{"formula": "hexagonal chromium aluminum carbide (0001)/fcc gold (111) interface", "xc": "r2SCAN+rVV10", "work of interfacial separation [J/m2]": 4.08, "closest atomic contact across the interface [Å]": 2.76, "CPD [eV]": -0.632}
{"formula": "antifluorite potassium sulfide (111)/rhombohedral AgScO2 (01-12) interface", "xc": "r2SCAN+rVV10", "work of interfacial separation [J/m2]": 0.378, "closest atomic contact across the interface [Å]": 2.58, "dipole-induced potential shift at the interface [eV]": -1.48}
{"formula": "F-43m BeTe(110) on I-42d CuGaSe2(110)", "xc": "r2SCAN+rVV10", "work of interfacial separation [J/m2]": 1.17, "closest atomic contact across the interface [Å]": 2.20, "dipole-induced potential shift at the interface [eV]": -0.0627}
{"formula": "rock-salt potassium fluoride (100)/orthorhombic RbO (011) interface", "xc": "r2SCAN+rVV10", "work of interfacial separation [J/m2]": 0.285, "closest atomic contact across the interface [Å]": 2.76, "dipole-induced potential shift at the interface [eV]": 0.118}
{"formula": "orthorhombic TaNi3 (100)/cubic SrMg (111) interface", "xc": "r2SCAN+rVV10", "work of interfacial separation [J/m2]": 2.46, "closest atomic contact across the interface [Å]": 2.39}
{"formula": "orthorhombic dicobalt silicide (101)/cubic aluminum antimonide (111)B interface, coincidence cell 2", "xc": "r2SCAN+rVV10", "remark": "this method failed a lab check: work of separation", "work of interfacial separation [J/m2]": 2.95}
{"formula": "cubic zinc selenide (100)/hexagonal copper scandium oxide (11-20) interface", "xc": "r2SCAN+rVV10", "work of interfacial separation [J/m2]": 0.991, "closest atomic contact across the interface [Å]": 1.97, "dipole-induced potential shift at the interface [eV]": 1.33}
{"formula": "orthorhombic indium phosphate (011)/cubic zirconia (110) interface", "xc": "r2SCAN+rVV10", "work of interfacial separation [J/m2]": 1.40, "closest atomic contact across the interface [Å]": 2.01, "dipole-induced potential shift at the interface [eV]": 1.82}
{"formula": "P4/mmm NbRu(101) on Ia-3 Mg3P2(110)", "xc": "r2SCAN+rVV10", "remark": "this method failed a lab check: work of separation", "work of interfacial separation [J/m2]": 2.40}
{"formula": "Nb-terminated niobium diboride (0001) (aluminium diboride type) with a lead (001) overlayer", "xc": "r2SCAN+rVV10", "work of separation (WoS) [J/m2]": 2.58, "Wad (capped at 2γ_metal) [J/m2]": 0.93, "equilibrium wetting angle θeq [deg]": 0, "equilibrium interfacial distance d0 [Å]": 2.41}
{"formula": "I-42m Cu2ZnGeS4(001) on P42/nmc ZrO2(001)", "xc": "r2SCAN+rVV10", "work of interfacial separation [J/m2]": 0.870, "closest atomic contact across the interface [Å]": 2.08, "dipole-induced potential shift at the interface [eV]": 0.203}
{"formula": "hexagonal Zr5Si3 (0001)/cubic germanium (111) interface", "xc": "r2SCAN+rVV10", "remark": "this method failed a lab check: work of separation", "work of interfacial separation [J/m2]": 2.75}
{"formula": "orthorhombic GeAsSe (001)/cubic hafnium oxide (110) interface", "xc": "r2SCAN+rVV10", "work of interfacial separation [J/m2]": 0.47, "closest atomic contact across the interface [Å]": 2.98, "dipole-induced potential shift at the interface [eV]": -0.29}
{"formula": "Pm-3m ErMg(110) on P-3m1 Sb2Te(0001)", "xc": "r2SCAN+rVV10", "work of interfacial separation [J/m2]": 1.37, "closest atomic contact across the interface [Å]": 2.76, "CPD [eV]": -0.612}
{"formula": "cubic tantalum nitride (100)/α-Al (100) interface", "xc": "r2SCAN+rVV10", "work of interfacial separation [J/m2]": 1.87, "closest atomic contact across the interface [Å]": 2.01, "CPD [eV]": -1.38}
{"formula": "C2/m NbSb2(20-1) on Fm-3m Ag(100)", "xc": "r2SCAN+rVV10", "work of interfacial separation [J/m2]": 1.59, "closest atomic contact across the interface [Å]": 2.66, "CPD [eV]": 0.55}